Simulation summary

C12H14N4O4 (space group Fdd2, no. 43); r2SCAN+rVV10; mean Bader charge (C): 0.42 e; mean Bader charge (H): 0.31 e; mean Bader charge (O): -1.25 e; mean Bader charge (N): -1.11 e
Nd7O5(SeO3)4Cl3 (space group P-1, no. 2); r²SCAN; mean Bader charge (Nd): 2.25 e; mean Bader charge (Se): 2.09 e; mean Bader charge (Cl): -0.78 e; mean Bader charge (O): -1.28 e
Y3Mg3CuAuGa (space group P-6, no. 174); r²SCAN; mean Bader charge (Y): 1.57 e; mean Bader charge (Mg): 1.30 e; mean Bader charge (Cu): -3.13 e; mean Bader charge (Au): -2.94 e; mean Bader charge (Ga): -2.55 e
MgZrPd2Ag2In2 (space group P-4m2, no. 115); r²SCAN; mean Bader charge (Mg): 1.60 e; mean Bader charge (Zr): 1.63 e; mean Bader charge (Pd): -1.12 e; mean Bader charge (Ag): -0.68 e; mean Bader charge (In): 0.18 e
Ca2SeF2 (space group I4/mmm); r²SCAN; mean Bader charge (Ca): 1.60 e; mean Bader charge (Se): -1.50 e; mean Bader charge (F): -0.85 e
SrCdZnO3 (space group P21/m); r²SCAN; mean Bader charge (Sr): 1.58 e; mean Bader charge (Cd): 1.23 e; mean Bader charge (Zn): 1.20 e; mean Bader charge (O): -1.34 e
Sb4O5F2 (space group P21, no. 4); r2SCAN+rVV10; mean Bader charge (Sb): 2.01 e; mean Bader charge (O): -1.29 e; mean Bader charge (F): -0.79 e
Li4Ce3Ge4 (space group Immm, no. 71); r²SCAN; mean Bader charge (Li): 0.83 e; mean Bader charge (Ce): 1.39 e; mean Bader charge (Ge): -1.88 e
Ca2TaN3 (space group Cmc21); r²SCAN; mean Bader charge (Ca): 1.47 e; mean Bader charge (Ta): 2.40 e; mean Bader charge (N): -1.78 e
SrCa2Ni2 (space group C2/c, no. 15); r²SCAN; mean Bader charge (Sr): 1.22 e; mean Bader charge (Ca): 0.96 e; mean Bader charge (Ni): -1.57 e
La2Ni3Al9 (space group C2/c, no. 15); r²SCAN; mean Bader charge (La): 1.06 e; mean Bader charge (Ni): -2.33 e; mean Bader charge (Al): 0.54 e
CaZr2F11 (space group Ibam); r²SCAN; mean Bader charge (Ca): 1.74 e; mean Bader charge (Zr): 2.91 e; mean Bader charge (F): -0.69 e
Cr2Co3Ir3 (space group Pm, no. 6); r²SCAN; mean Bader charge (Cr): 0.97 e; mean Bader charge (Co): 0.19 e; mean Bader charge (Ir): -0.83 e
Na3Sc3TiTe8 (space group R-3m, no. 166); r2SCAN+rVV10; mean Bader charge (Na): 0.85 e; mean Bader charge (Sc): 1.70 e; mean Bader charge (Ti): 1.59 e; mean Bader charge (Te): -1.15 e
Ba3Cu2Sb4 (space group C2/m, no. 12); r2SCAN+rVV10; mean Bader charge (Ba): 1.31 e; mean Bader charge (Cu): -0.21 e; mean Bader charge (Sb): -0.87 e
Ag4OF (space group P2/m, no. 10); r²SCAN; mean Bader charge (Ag): 0.43 e; mean Bader charge (O): -0.99 e; mean Bader charge (F): -0.75 e
Ba2Pt4SnAs3 (space group P-4m2, no. 115); r²SCAN; mean Bader charge (Ba): 1.31 e; mean Bader charge (Pt): -0.75 e; mean Bader charge (Sn): 0.62 e; mean Bader charge (As): -0.08 e
Sr2PdSn3 (space group Cm, no. 8); r²SCAN; mean Bader charge (Sr): 1.34 e; mean Bader charge (Pd): -1.02 e; mean Bader charge (Sn): -0.55 e
Ba2Ir3As4 (space group Fmmm, no. 69); r²SCAN; mean Bader charge (Ba): 1.37 e; mean Bader charge (Ir): -0.46 e; mean Bader charge (As): -0.34 e
KNaTiBr6 (space group P312); r2SCAN+rVV10; mean Bader charge (K): 0.86 e; mean Bader charge (Na): 0.87 e; mean Bader charge (Ti): 1.97 e; mean Bader charge (Br): -0.62 e
Sc5NiIn2 (space group Pbam, no. 55); r²SCAN; mean Bader charge (Sc): 1.33 e; mean Bader charge (Ni): -2.43 e; mean Bader charge (In): -2.11 e
SrPdZnGe2 (space group I-4m2); r²SCAN; mean Bader charge (Sr): 1.38 e; mean Bader charge (Pd): -0.63 e; mean Bader charge (Zn): 0.20 e; mean Bader charge (Ge): -0.48 e
PrNi2Sn2 (space group I4/mmm, no. 139); r²SCAN; mean Bader charge (Pr): 1.56 e; mean Bader charge (Ni): -0.49 e; mean Bader charge (Sn): -0.29 e
Cu4Au3Ga2 (space group C2/m, no. 12); r²SCAN; mean Bader charge (Cu): 0.13 e; mean Bader charge (Au): -0.51 e; mean Bader charge (Ga): 0.52 e
CuGaW2O8 (space group C2/c); r²SCAN; mean Bader charge (Cu): 1.02 e; mean Bader charge (Ga): 2.08 e; mean Bader charge (W): 3.06 e; mean Bader charge (O): -1.15 e
Rb2Na2PaSe4 (space group C2/m, no. 12); r2SCAN+rVV10; mean Bader charge (Rb): 0.80 e; mean Bader charge (Na): 0.80 e; mean Bader charge (Pa): 2.10 e; mean Bader charge (Se): -1.33 e
ScPd8 (space group I4/mmm); r²SCAN; mean Bader charge (Sc): 1.67 e; mean Bader charge (Pd): -0.21 e
K3MnN3 (space group C2/m, no. 12); r²SCAN; mean Bader charge (K): 0.79 e; mean Bader charge (Mn): 1.48 e; mean Bader charge (N): -1.29 e
CsHI4 (space group P-1, no. 2); r2SCAN+rVV10; mean Bader charge (Cs): 0.84 e; mean Bader charge (H): 0.01 e; mean Bader charge (I): -0.21 e
Rh2PdSn (space group P4/mmm, no. 123); r²SCAN; mean Bader charge (Rh): -0.31 e; mean Bader charge (Pd): -0.27 e; mean Bader charge (Sn): 0.89 e
Ba2RhTaO6 (space group P63/mmc, no. 194); r²SCAN; mean Bader charge (Ba): 1.60 e; mean Bader charge (Rh): 1.34 e; mean Bader charge (Ta): 2.95 e; mean Bader charge (O): -1.25 e
Zr4CoAl (space group I422, no. 97); r²SCAN; mean Bader charge (Zr): 0.70 e; mean Bader charge (Co): -1.75 e; mean Bader charge (Al): -1.05 e